Computed values

Compound, Space group, Theory, Remark, Result
Ir2 O6 Sr1, P-31m, r2SCAN-L, -, unit cell volume 127.2 Å³; number of atoms in the cell 9; volume per atom 14.14 Å³
ordered Mg0.5Zn0.5Zr2, P4/mmm, GGA-PBEsol, -, cell volume V 124.9 Å³; number of atoms in the cell 6
Nb1 Sb1, P213, GGA-PBEsol, -, unit cell volume 156.7 Å³; number of formula units Z 4; volume per atom 19.59 Å³
CaRu2ZrO6, R32, GGA-PBEsol, -, unit cell volume (hexagonal axes) 325.3 Å³; number of formula units Z 3; volume per atom 10.84 Å³
Cd2 Hg3 S3 Se3 Zn1, Cm, GGA-PBEsol, -, unit cell volume (24 atoms) 618.7 Å³
beta-MgCl2, P-3m1, r2SCAN+rVV10, -, unit cell volume (Z = 1) 66.24 Å³; volume per atom 22.08 Å³
ordered Ta1.5Nb0.5Mn, Fmm2, HSE, doubtful: it relaxed to a cell whose proportions differ from the given one's by over 8%, volume of the unit cell (24 atoms) 385.4 Å³
Br8 Cs1 Rb3, Cm, PET-OMat-S+D3(BJ) (machine-learned potential), -, unit cell volume 1014 Å³; number of formula units Z 2
Mg2 Pd2 Sc1, C2/m, r2SCAN+SOC, -, volume of the unit cell (Z = 2) 176.0 Å³
C4 W1 Zr3, Amm2, r2SCAN+SOC, -, unit cell volume 246.9 Å³; number of atoms in the cell 16
Ag3 Na1 Se4 Zr1, P-43m, r²SCAN, -, volume of the conventional unit cell 251.8 Å³; number of formula units Z 1
C3H9Cl3GaSb, Pnma, r2SCAN+rVV10, -, cell volume V 954.0 Å³; number of formula units Z 4
Al3 In3 O12 Sc2, R3, GGA-PBEsol, -, unit cell volume (hexagonal axes) 642.6 Å³; number of formula units Z 3
Cu2 Mn1 Si1, I4/mmm, r²SCAN, -, unit cell volume 97.68 Å³; number of formula units Z 2
YRh2, Fd-3m, MACE-MPA-0 (machine-learned potential), -, unit cell volume 438.0 Å³; number of formula units Z 8; volume per atom 18.25 Å³
SrCaTa2O6, Imm2, PET-OMAD-S (machine-learned potential), -, conventional cell volume 251.0 Å³; number of formula units Z 2; volume per atom 12.55 Å³
Fe4Co, P-3m1, MACE-MPA-0 (machine-learned potential), -, unit cell volume (Z = 2) 116.1 Å³
As4 Ru6 Y1, P-6m2, r²SCAN, -, cell volume V (Z = 1) 168.5 Å³
Ag2 Ba2 Hf1 Se5, C2/m, HSE, -, volume of the conventional unit cell 540.0 Å³; number of atoms in the cell 20
F11 Fe2 Rb7, C2/m, r2SCAN+U, -, cell volume V (Z = 4) 1545 Å³
B2 F6 H2 Mg1, P-3, r²SCAN, -, unit cell volume (11 atoms) 127.6 Å³
Ba1 Br4 K2, I-42d, r2SCAN+rVV10, -, unit cell volume (28 atoms) 923.2 Å³; volume per atom 32.97 Å³
Cu1 Ga3 P2 Se2, P-4m2, GGA-PBEsol, -, unit cell volume (Z = 1) 166.3 Å³
rock-salt TiC, Fm-3m, DFT-LDA, -, unit cell volume (8 atoms) 77.14 Å³